{"compound": "BaIn4O8Sr", "space_group": "P-31m, No. 162", "method": "MACE-MPA-0 (machine-learned potential)", "remark": "without LO-TO splitting", "maximum zone-center phonon frequency (no LO-TO splitting) [cm^-1]": 722}
{"compound": "CHfTi2", "space_group": "Cmmm, No. 65", "method": "PET-OMAD-S (machine-learned potential)", "wavenumber of the lowest-lying optical phonon at the Brillouin zone centre (negative if imaginary) [cm^-1]": 143.7}